DFT results

Task: estimate the DFT-r2SCAN result for orthorhombic Pd$_{5}$Al$_{3}$ (Pbam).
Answer: shear modulus 54.0 GPa, Young's modulus 147 GPa, Poisson ratio 0.36, density 8.91 g/cm³, hydrostatic bulk modulus 175 GPa and universal anisotropy index 0.62
When it is measured, the density is 9.073 g/cm³ (X-ray).

Q: What does r²SCAN+U+rVV10 give for C4H6NiO6 (P21/c)?
A: The shear modulus is 16.7 GPa, the Young's modulus is 37.4 GPa, the Poisson ratio is 0.12, the density is 2.38 g/cm³, the hydrostatic bulk modulus is 11.4 GPa and the universal anisotropy index is 5.7.

Q: What does DFT-PBEsol give for orthorhombic Ti$_{5}$In$_{2}$O$_{2}$ (Imma)?
A: The shear modulus is 46 GPa and the Young's modulus is 122 GPa.

Q: What does DFT-r2SCAN give for Rb8Ga5H15 (Fd-3)?
A: The shear modulus is 9.1 GPa, the Young's modulus is 22.1 GPa, the Poisson ratio is 0.21, the density is 3.01 g/cm³, the hydrostatic bulk modulus is 12.9 GPa and the universal anisotropy index is 0.11.

Task: estimate the DFT-r2SCAN result for cubic ZrTaOs$_{2}$ (Pm-3m).
Answer: shear modulus 37 GPa and Young's modulus 107 GPa

Task: estimate the DFT-r2SCAN result for delafossite YCuO$_{2}$ (R-3m).
Answer: shear modulus 36 GPa and Young's modulus 100 GPa

Task: estimate the r²SCAN+D4 result for 3R-tungsten disulphide (R3m).
Answer: shear modulus 40 GPa and Young's modulus 98 GPa
Experiment gives WS2 (P63/mmc) a Young's modulus of 302.4 GPa (monolayer).

Task: estimate the DFT-r2SCAN result for Mg2ZrAlB8 (P6/mmm).
Answer: shear modulus 137 GPa and Young's modulus 327 GPa

Task: estimate the DFT-r2SCAN result for La4Ti26N39 (P-1).
Answer: shear modulus 83 GPa and Young's modulus 214 GPa

Task: estimate the DFT-r2SCAN result for NH4CaCl3 (Pmc21).
Answer: shear modulus 13.5 GPa, Young's modulus 34.7 GPa, Poisson ratio 0.29, density 1.84 g/cm³, hydrostatic bulk modulus 27.4 GPa and universal anisotropy index 0.63

Q: What does DFT-r2SCAN give for orthorhombic Sr$_{2}$ZnO$_{3}$ (Immm)?
A: The shear modulus is 51.9 GPa, the Young's modulus is 133 GPa, the Poisson ratio is 0.28, the density is 5.35 g/cm³, the hydrostatic bulk modulus is 99.7 GPa and the universal anisotropy index is 0.83.

Task: estimate the DFT-r2SCAN result for tetragonal NaLiBe$_{3}$O$_{4}$ (I4$_{1}$/a).
Answer: shear modulus 95 GPa and Young's modulus 234 GPa

Task: estimate the DFT-r2SCAN result for orthorhombic La$_{2}$ThS$_{5}$ (Pnma).
Answer: shear modulus 38 GPa and Young's modulus 98 GPa

Q: What does DFT-r2SCAN give for Hf4PdC3 (R-3m)?
A: The shear modulus is 106 GPa, the Young's modulus is 270 GPa, the Poisson ratio is 0.28, the density is 12.6 g/cm³, the hydrostatic bulk modulus is 200 GPa and the universal anisotropy index is 0.68.

Task: estimate the DFT-r2SCAN result for cubic HfZrFeRu (F-43m).
Answer: shear modulus 76.6 GPa, Young's modulus 200 GPa, Poisson ratio 0.31, density 10.7 g/cm³, hydrostatic bulk modulus 171 GPa and universal anisotropy index 0.23

Task: estimate the DFT-r2SCAN result for tetragonal Sr$_{3}$AgO$_{4}$ (P4/mmm).
Answer: shear modulus 51.3 GPa, Young's modulus 130 GPa, Poisson ratio 0.27, density 5.60 g/cm³, hydrostatic bulk modulus 94.5 GPa and universal anisotropy index 0.18

Task: estimate the DFT-r2SCAN result for hexagonal SrGaGe (P6$_{3}$/mmc).
Answer: shear modulus 39.7 GPa, Young's modulus 94.4 GPa, Poisson ratio 0.19, density 5.11 g/cm³, hydrostatic bulk modulus 48.9 GPa and universal anisotropy index 0.33

Task: estimate the DFT-r2SCAN result for monoclinic TlCuAsO$_{4}$ (C2/c).
Answer: shear modulus 14.6 GPa, Young's modulus 36.5 GPa, Poisson ratio 0.25, density 6.01 g/cm³, hydrostatic bulk modulus 19.0 GPa and universal anisotropy index 2.3

Task: estimate the DFT-r2SCAN result for U2Pt2In (P4/mbm).
Answer: shear modulus 38 GPa

Task: estimate the r²SCAN+rVV10 result for triclinic C$_{14}$H$_{14}$OSe (P-1).
Answer: shear modulus 5.5 GPa, Young's modulus 14.4 GPa, Poisson ratio 0.30, density 1.60 g/cm³, hydrostatic bulk modulus 11.5 GPa and universal anisotropy index 3.8

Task: estimate the DFT-r2SCAN result for CrPd3Au4 (Immm).
Answer: shear modulus 46.6 GPa, Young's modulus 127 GPa, Poisson ratio 0.37, density 14.9 g/cm³, hydrostatic bulk modulus 160 GPa and universal anisotropy index 0.75

Q: What does DFT-r2SCAN give for orthorhombic Cu$_{2}$ZnGeSe$_{2}$S$_{2}$ (Fmm2)?
A: The shear modulus is 33.3 GPa, the Young's modulus is 86.9 GPa, the Poisson ratio is 0.31, the density is 5.04 g/cm³, the hydrostatic bulk modulus is 74.9 GPa and the universal anisotropy index is 0.80.

Q: What does DFT-r2SCAN give for orthorhombic Sr$_{4}$PtZn$_{3}$ (Pmm2)?
A: The shear modulus is 14.4 GPa, the Young's modulus is 37.3 GPa, the Poisson ratio is 0.30, the density is 5.15 g/cm³, the hydrostatic bulk modulus is 30.5 GPa and the universal anisotropy index is 0.64.

Q: What does r²SCAN+U give for monoclinic Li$_{2}$NiO$_{3}$ (C2/m)?
A: The shear modulus is 92 GPa and the Young's modulus is 224 GPa.

Task: estimate the DFT-r2SCAN result for tetragonal Nb$_{2}$Co$_{2}$Zn (P4/mbm).
Answer: shear modulus 78.0 GPa, Young's modulus 204 GPa, Poisson ratio 0.30, density 8.57 g/cm³, hydrostatic bulk modulus 173 GPa and universal anisotropy index 0.28

Q: What does DFT-r2SCAN give for cubic Zr$_{6}$PdIn (Pm-3)?
A: The shear modulus is 41.8 GPa, the Young's modulus is 111 GPa, the Poisson ratio is 0.33, the density is 7.46 g/cm³, the hydrostatic bulk modulus is 108 GPa and the universal anisotropy index is 0.60.

Task: estimate the r²SCAN+rVV10 result for ZnPdO3 (P-31c).
Answer: shear modulus 24 GPa and Young's modulus 69 GPa

Task: estimate the DFT-r2SCAN result for orthorhombic gallium orthophosphate (C222$_{1}$).
Answer: shear modulus 25.2 GPa, Young's modulus 52.5 GPa, Poisson ratio 0.04, density 3.27 g/cm³, hydrostatic bulk modulus 19.0 GPa and universal anisotropy index 1.4
Measurements on GaPO4 (C2221) find a density of 3.26 g/cm³ (orthorhombic (pseudotetragonal), metastable modification, X-ray density).

Q: What does DFT-r2SCAN give for orthorhombic lithia (Pnma)?
A: The shear modulus is 51 GPa and the Young's modulus is 126 GPa.
In experiments on Li2O (Fm-3m), the Young's modulus is 140 GPa (ceramic).

Task: estimate the DFT-r2SCAN result for orthorhombic ZrCr$_{2}$ (Cmcm).
Answer: shear modulus 44.3 GPa, Young's modulus 113 GPa, Poisson ratio 0.28, density 6.50 g/cm³, hydrostatic bulk modulus 84.4 GPa and universal anisotropy index 0.51
Measurements on ZrCr2 (phase not stated) find a density of 6.8 g/cm³. Measurements on ZrCr2 (C15, Fd-3m) find a bulk modulus of 162 GPa.

Task: estimate the DFT-r2SCAN result for orthorhombic Co$_{3}$Ni$_{7}$ (Amm2).
Answer: shear modulus 106 GPa, Young's modulus 274 GPa, Poisson ratio 0.29, density 9.21 g/cm³, hydrostatic bulk modulus 218 GPa and universal anisotropy index 1.1

Q: What does r²SCAN+rVV10 give for monoclinic CsY$_{5}$S$_{8}$ (C2/m)?
A: The shear modulus is 23.5 GPa, the Young's modulus is 59.9 GPa, the Poisson ratio is 0.27, the density is 3.67 g/cm³, the hydrostatic bulk modulus is 40.3 GPa and the universal anisotropy index is 0.99.